Calculated properties

* ScNiCu$_4$ [F-43m]: r2SCAN position of the reflectivity dip 450 nm, reflectivity at the dip wavelength 44 %
* TiPd$_3$In [C2/m]: r2SCAN position of the reflectivity dip 420 nm, reflectivity at the dip wavelength 53 %
* MnPt6Zn [P4/mmm]: r2SCAN position of the reflectivity dip 570 nm, reflectivity at the dip wavelength 57 %
* NiAu$_2$Sn$_4$ [R-3m]: r2SCAN position of the reflectivity dip 650 nm, reflectivity at the dip wavelength 66 %
* CrNi2Cu [P4/mmm]: r2SCAN position of the reflectivity dip 480 nm, reflectivity at the dip wavelength 63 %
* Sr$_3$Rh$_4$Pb$_{13}$ [Pm-3n]: r2SCAN position of the reflectivity dip 430 nm, reflectivity at the dip wavelength 54 %
* Y5RhPt2 [Pbam]: r2SCAN position of the reflectivity dip 440 nm, reflectivity at the dip wavelength 31 %
* Mg$_2$TiAl$_5$ [I4/mmm]: r2SCAN position of the reflectivity dip 540 nm, reflectivity at the dip wavelength 61 %
* AgPdTe [P4/nmm]: r2SCAN position of the reflectivity dip 700 nm, reflectivity at the dip wavelength 9 %
* Mn3Fe [Immm]: r2SCAN position of the reflectivity dip 420 nm, reflectivity at the dip wavelength 53 %
* NiGaGe [F-43m]: r2SCAN position of the reflectivity dip 620 nm, reflectivity at the dip wavelength 39 %
* NbPtAuZn [P4mm]: r2SCAN position of the reflectivity dip 460 nm, reflectivity at the dip wavelength 45 %
* Lu$_2$Ta$_2$O$_7$ [Fd-3m]: r2SCAN position of the reflectivity dip 520 nm, reflectivity at the dip wavelength 3 %
* Ca3ZnGa [Cmcm]: r2SCAN position of the reflectivity dip 450 nm, reflectivity at the dip wavelength 48 %
* La$_3$Rh$_3$Te$_4$ [I-43d]: r2SCAN position of the reflectivity dip 540 nm, reflectivity at the dip wavelength 34 %
* Hf$_3$Rh$_2$Sn$_3$ [P-62m]: r2SCAN position of the reflectivity dip 510 nm, reflectivity at the dip wavelength 49 %
* Y$_5$GaS$_5$ [C2/m]: r2SCAN position of the reflectivity dip 510 nm, reflectivity at the dip wavelength 21 %
* Sc4SbTe3 [I4/mmm]: r²SCAN+rVV10 position of the reflectivity dip 730 nm, reflectivity at the dip wavelength 24 %
* Mg$_6$Ag$_5$ [Immm]: r2SCAN position of the reflectivity dip 560 nm, reflectivity at the dip wavelength 71 %
* Cu2PS3 [Imm2]: r2SCAN position of the reflectivity dip 550 nm, reflectivity at the dip wavelength 26 %
* AgPd2Se4 [Fd-3m]: r2SCAN position of the reflectivity dip 520 nm, reflectivity at the dip wavelength 47 %
* SrIn$_4$Ga$_2$ [Cmmm]: r2SCAN position of the reflectivity dip 480 nm, reflectivity at the dip wavelength 70 %
* PdAg$_2$Au [P4/mmm]: r2SCAN position of the reflectivity dip 470 nm, reflectivity at the dip wavelength 46 %
* TiCuSn [I4/mmm]: r2SCAN position of the reflectivity dip 460 nm, reflectivity at the dip wavelength 40 %
* Sc$_7$As$_2$Te$_2$ [Imm2]: r2SCAN position of the reflectivity dip 420 nm, reflectivity at the dip wavelength 32 %
* Y2CuN [Cmcm]: r2SCAN position of the reflectivity dip 580 nm, reflectivity at the dip wavelength 35 %
* Ti$_3$Cu$_4$ [I4/mmm]: r2SCAN position of the reflectivity dip 400 nm, reflectivity at the dip wavelength 44 %
* BaPd$_2$Ag [R-3m]: r2SCAN position of the reflectivity dip 550 nm, reflectivity at the dip wavelength 40 %
* La$_2$Rh$_5$Zn$_2$Sn [P4/mbm]: r2SCAN position of the reflectivity dip 440 nm, reflectivity at the dip wavelength 43 %
* Ba2MgPt3Ge4 [P-4m2]: r2SCAN position of the reflectivity dip 410 nm, reflectivity at the dip wavelength 30 %
* SrPdSn$_2$ [Cmcm]: r2SCAN position of the reflectivity dip 670 nm, reflectivity at the dip wavelength 44 %
* Sc4Ru2ZnSn [R-3m]: r2SCAN position of the reflectivity dip 670 nm, reflectivity at the dip wavelength 40 %